DFT results

PBEsol+U predicts that EuLaPo2 [P4/mmm] (remark: another spin order may be lower) has a magnetic moment per formula unit of 7.05 μB. r2SCAN meta-GGA gives Gd2InNi2 [Cmmm] a net magnetic moment per formula unit of 0.00 μB. r2SCAN+rVV10 gives Li2NaSb [Fm-3m] a total spin moment per formula unit of 0.00 μB. r2SCAN meta-GGA predicts that As6Ca4Ir7 [Im-3m] has a total spin moment of 0.00 μB per formula unit. r2SCAN+U gives KPaVO4 [Imma] a net moment of 0.00 μB/formula unit. r2SCAN+rVV10 predicts that Br5Fr2I [Fmmm] has a net moment per formula unit of 0.00 μB. r2SCAN meta-GGA gives Ag4Yb3 [R-3] a net moment per formula unit of 0.00 μB. DFT-LDA gives CuTi [P6_3/mmc] (remark: another spin order may be lower) a total spin moment per formula unit of 0.53 μB. r2SCAN+rVV10 gives yttrium oxyselenide [I4/mmm] a net magnetic moment of 0.00 μB per formula unit. r2SCAN meta-GGA predicts that HfPRu [Pnma] has a magnetic moment per formula unit of 0.00 μB. r2SCAN meta-GGA predicts that Sc2O3 [Cm] has a magnetic moment per formula unit of 0.00 μB. r2SCAN meta-GGA predicts that Heusler GaHfNi2 has a total magnetic moment per formula unit of 0.00 μB. r2SCAN meta-GGA predicts that AlNiV [P4mm] (remark: the magnetic order is undecided) has a total spin moment of 0.73 μB/formula unit. r2SCAN meta-GGA gives KSrTaO4 [I4mm] a magnetic moment per formula unit of 0.00 μB. r2SCAN meta-GGA gives BiCrPt6 [P4/mmm] (remark: another spin order may be lower) a total spin moment of 4.03 μB/formula unit. AM05 gives iron platinum [P4/nmm] a total magnetic moment per formula unit of 3.07 μB. HSE06 hybrid DFT gives SrCr2O4 [Pnma] a total spin moment per formula unit of 0.00 μB. r2SCAN meta-GGA gives BaPd3P2 [C2/m] a magnetic moment of 0.00 μB per formula unit. HSE06 hybrid DFT gives orthorhombic iridium monosilicide a net magnetic moment per formula unit of 0.25 μB. PBE+U gives B2K3O6V [Pnnm] (remark: another spin order may be lower) a net magnetic moment of 2.00 μB/formula unit. r2SCAN meta-GGA gives BaSn2 [P-3m1] a net moment per formula unit of 0.00 μB. PW91 gives murashkoite (iron(III) phosphide) a total magnetic moment of 0.00 μB per formula unit. r2SCAN meta-GGA predicts that SiTi2Zr [I-4] has a total magnetic moment of 0.00 μB/formula unit. r2SCAN meta-GGA predicts that BrC2CsN2Ni [I4/mmm] has a net moment of 0.00 μB per formula unit. GGA-PBE gives ThURh2 [F-43m] a total spin moment per formula unit of 0.00 μB. r2SCAN meta-GGA gives strontium pyrotantalate [P2_1/c] a total magnetic moment of 0.00 μB/formula unit. r2SCAN meta-GGA predicts that Ga3Ni7Zn2 [Fmmm] has a net moment per formula unit of 0.00 μB. PBEsol+U predicts that Ni2O4Pb [Fd-3m] (remark: another spin order may be lower) has a magnetic moment per formula unit of 4.00 μB. HSE06 hybrid DFT predicts that lutetium orthoaluminate [Pnma] has a magnetic moment of 0.00 μB per formula unit. PW91 gives BiFe2SbO6 [Cm] (remark: other calculations of this phase find no net moment) a net magnetic moment per formula unit of 9.93 μB. r2SCAN meta-GGA gives ErAl3C3 [P63/mmc] (remark: 4f moments left out) a total magnetic moment of 0.00 μB per formula unit. r2SCAN meta-GGA gives Mg7Pt8Tl [I4/mmm] a magnetic moment of 0.00 μB per formula unit.